First-principles data

Q: What does r²SCAN+U give for Li2CoSi2O6 (space group Fdd2)?
A: The electron effective mass m* is 22.00 mₑ.

Q: What does r2SCAN give for SrTa2O6 (space group P4/mmm, #123)?
A: The electron effective mass m* is 0.45 mₑ.

Task: estimate the r2SCAN result for CuPS3 (space group C2/m, #12).
Answer: electron effective mass m* 0.95 mₑ

Task: estimate the r2SCAN result for Ca2SiF8 (space group C2/m).
Answer: electron effective mass m* 0.59 mₑ

Q: What does LDA give for Ge2SSe3 (space group C2, #5)?
A: The electron effective mass m* is 0.42 mₑ.

Q: What does r²SCAN+U give for NaPbMoF6 (space group P-31c)?
A: The electron effective mass m* is 0.96 mₑ.

Q: What does r²SCAN+rVV10 give for Gd2CI2 (space group P-3m1)?
A: The electron effective mass m* is 0.59 mₑ.

Task: estimate the r²SCAN+rVV10 result for Na2CaPbCl8 (space group P2/m).
Answer: electron effective mass m* 1.30 mₑ

Q: What does r2SCAN give for triplite-type Cd2(PO4)F?
A: The electron effective mass m* is 0.42 mₑ.

Task: estimate the HSE06 result for AgCuAl2S4 (space group I-42m, #121) (at 5 GPa).
Answer: electron effective mass m* 0.26 mₑ

Q: What does r²SCAN+U+rVV10 give for V3OF11 (space group P1)?
A: The electron effective mass m* is 23.00 mₑ.

Task: estimate the mBEEF result for tetragonal BaWO4 (+2.25% shear strain between [001] and [110]) (remark: doubtful).
Answer: electron effective mass m* 3.00 mₑ

Q: What does r²SCAN+U give for La2MgMoO6 (space group P21/c)?
A: The electron effective mass m* is 26.00 mₑ.

Task: estimate the r²SCAN+rVV10 result for ZrI4 (space group C2/c, #15).
Answer: electron effective mass m* 2.40 mₑ

Q: What does PBEsol give for AgMg2AlS4 (space group I-42m, #121)?
A: The electron effective mass m* is 0.23 mₑ.

Task: estimate the r2SCAN result for TbTmMgS4 (space group Imma).
Answer: electron effective mass m* 0.47 mₑ

Q: What does r2SCAN give for Li2IBr (space group I-42d, #122)?
A: The electron effective mass m* is 0.38 mₑ.

Task: estimate the r2SCAN result for Na2NiH6 (space group Fm-3m).
Answer: electron effective mass m* 0.54 mₑ

Task: estimate the PBEsol result for Mg2Hg3Te5 (space group I-4m2) (+1.6% biaxial strain in the (001) plane, other dimensions held) (remark: doubtful: the gap is so narrow that the bands may be inverted).
Answer: electron effective mass m* 0.03 mₑ

Task: estimate the r²SCAN+D3(BJ) result for In2Se5 (space group Cc, #9) (-1% uniaxial strain along [100]).
Answer: electron effective mass m* 0.32 mₑ

Task: estimate the HSE06+D3(BJ) result for C3H6O (space group P21/c, #14) (remark: doubtful: the k-points may have missed a band edge, or a crossing of bands).
Answer: electron effective mass m* 3.08 mₑ

Q: What does r2SCAN give for AgLiCdSiSe2S2 (space group P1, #1)?
A: The electron effective mass m* is 0.23 mₑ.

Q: What does mTASK give for PbMg2Se2Te (space group Immm, #71)?
A: The electron effective mass m* is 0.15 mₑ.

Task: estimate the PBEsol result for In3Al2P2As3 (space group R3m).
Answer: electron effective mass m* 0.06 mₑ